First-principles data

* Mn$_{3}$Ru$_{2}$O$_{10}$ (space group P4$_{2}$/mnm): r²SCAN+U ρ$_{calc}$ 5.86 g/cm^3, D(E$_{F}$) 0.116 per eV per atom
* SrMn$_{2}$AsN$_{2}$ (space group P-1): r2SCAN meta-GGA ρ$_{calc}$ 4.39 g/cm^3
* AuCrF$_{3}$ (space group P4/nmm): r²SCAN+U ρ$_{calc}$ 7.34 g/cm^3, decomposition energy ΔE$_{d}$ (compound minus competing phases) 355 meV per atom, D(E$_{F}$) 0.07 per eV per atom
* Ti2WO7 (space group P21/m): r²SCAN+rVV10 ρ$_{calc}$ 5.57 g/cm^3, decomposition energy ΔE$_{d}$ (compound minus competing phases) 50 meV per atom, cohesive energy of the solid 6.73 eV per atom
* PtTl (space group P6/mmm), no spin: r2SCAN meta-GGA ρ$_{calc}$ 15.17 g/cm^3, cohesive energy of the solid 4.03 eV per atom, D(E$_{F}$) 0.271 per eV per atom
* Zr$_{4}$Pd$_{7}$Ge$_{6}$ (space group Im-3m): DFT (PBEsol) ρ$_{calc}$ 9.238 g/cm^3, mean nearest-neighbor separation 2.645 Å, cell length a 8.221 Å, mean first-shell distance ⟨R⟩ for the Pd site 2.575 Å
* Zn$_{3}$Sn$_{4}$VP$_{16}$O$_{48}$ (space group P2): r2SCAN meta-GGA ρ$_{calc}$ 3.45 g/cm^3, decomposition energy ΔE$_{d}$ (compound minus competing phases) 67 meV per atom, cohesive energy of the solid 5.09 eV per atom
* amorphous Ta$_{2}$O$_{5}$-BaO-TiO$_{2}$-WO$_{3}$ (molar ratio 35.1:25.7:23:16.2): r²SCAN+rVV10 (remark: a learned potential made the glass) volumetric mass density 6.501 g/cm^3, elastic modulus (E) 70.6 GPa, mean coordination of the cations 6.02, avg. bond length 2.159 Å, formation energy E$_{f}$ -3.04 eV per atom
* CaCu$_{2}$P$_{2}$ (space group P-3m1): r2SCAN meta-GGA ρ$_{calc}$ 4.396 g/cm^3, mean nearest-neighbor separation 2.434 Å, cell length a 3.850 Å, ⟨d⟩ from the Cu site to its 4 NNs 2.322 Å
* amorphous Sn45Zn21Ga20Zr14 oxide: r²SCAN+rVV10 (remark: a learned potential made the glass) volumetric mass density 6.080 g/cm^3, elastic modulus (E) 131.341 GPa, mean coordination of the cations 5.467, avg. bond length 2.040 Å, formation energy E$_{f}$ -2.061 eV per atom
* CaCo$_{7}$Si$_{3}$ (space group P4/nmm): r2SCAN meta-GGA ρ$_{calc}$ 6.33 g/cm^3, decomposition energy ΔE$_{d}$ (compound minus competing phases) 24 meV per atom, cohesive energy of the solid 4.78 eV per atom, D(E$_{F}$) 0.41 per eV per atom
* MgTi$_{2}$O$_{4}$ (space group Cmcm): r2SCAN meta-GGA ρ$_{calc}$ 4.480 g/cm^3, mean nearest-neighbor separation 2.026 Å, cell length a 2.876 Å, b-axis length 9.570 Å, c-axis length 9.915 Å, Mg–neighbour distance averaged over the 6 closest atoms 2.152 Å; vs lab value: MgTi2O4 (spinel, Fd-3m): density 4.05 g/cm³ (pycnometry)